First-principles data

compound & symmetry & case & theory & remark & formation energy with Fermi level in mid gap [eV] \\
\hline
monoclinic In$_2$CaF$_8$ & C2/m, No. 12 & Ca on the In site (Ca$_{\mathrm{In}}$), in the growth that favours it most & r²SCAN with HSE06 band edges & further charges may be stable & 0.53 \\
cubic HgMg$_3$S$_4$ & P$\bar{4}$3m, No. 215 & Mg on the Hg site (Mg$_{\mathrm{Hg}}$), in the growth that favours it most & r²SCAN with HSE06 band edges & - & -0.04 \\
CsDyS4 & P4/nbm & Cs vacancy, in the growth that favours it most & r²SCAN+rVV10 with HSE06 band edges & - & -0.35 \\
rhombohedral RhTe$_6$I$_3$ & R$\bar{3}$c, No. 167 & substitutional Br impurity at the I site (Br$_{\mathrm{I}}$), in equilibrium with the phases into which the crystal would decompose & r²SCAN+rVV10 with HSE06 band edges & - & 0.43 \\
Bi5O7(NO3) & P21/c & interstitial O, in equilibrium with the phases into which the crystal would decompose & r²SCAN with HSE06 band edges & further charges may be stable & 0.44 \\
wurtz-stannite CdAg$_2$SiS$_4$ & - & substitutional F impurity at the S site (F$_{\mathrm{S}}$), site 2a at 0 0.39 0.87, in the growth that favours it most & r²SCAN with HSE06 band edges & - & 1.14 \\
brannerite-type zinc metavanadate & - & substitutional Li impurity at the Zn site (Li$_{\mathrm{Zn}}$), in the growth that favours it most & r²SCAN with HSE06 band edges & - & 0.65 \\
monoclinic In$_5$Bi$_3$S$_{12}$ & C2/m, No. 12 & Bi on the In site (Bi$_{\mathrm{In}}$), site 2c at 0 0 0.5, in the growth that favours it most & r²SCAN with HSE06 band edges & further charges may be stable & 0.25 \\
stannite-type silver zinc tin sulfide & - & substitutional Al impurity at the Sn site (Al$_{\mathrm{Sn}}$), in the growth that favours it most & r²SCAN with HSE06 band edges & - & 0.48 \\
chalcopyrite CuInS2 & I-42d & In on S's site, in the growth that favours it most & r²SCAN with HSE06 band edges & - & 1.65 \\
rhombohedral InGeSe & R$\bar{3}$m, No. 166 & H at an interstitial site (H$_{\mathrm{i}}$), in the growth that favours it most & r²SCAN+rVV10 with HSE06 band edges & - & 1.72 \\
Tm2Ti2O7 & Fd-3m & Tm on Ti's site, in the growth that favours it most & r²SCAN with HSE06 band edges & - & 1.10 \\
orthorhombic AgInS$_2$ (silver indium sulfide) & Pna2$_1$, No. 33 & In on the S site (In$_{\mathrm{S}}$), site 4a at 0.09 0.13 0.38, in the growth that favours it most & r²SCAN with HSE06 band edges & further charges may be stable & 2.45 \\
B1 calcium sulfide & - & substitutional La impurity at the Ca site (La$_{\mathrm{Ca}}$), in the growth that favours it most & r²SCAN with HSE06 band edges & - & -0.81 \\
monoclinic SI$_2$O$_6$ (iodosyl sulfate) & C2/c, No. 15 & O self-interstitial (O$_{\mathrm{i}}$), in equilibrium with the phases into which the crystal would decompose & r²SCAN+rVV10 with HSE06 band edges & further charges may be stable & 0.34 \\
4H-germanium & - & H at an interstitial site (H$_{\mathrm{i}}$), in the growth that favours it most & r²SCAN with HSE06 band edges & - & 2.08 \\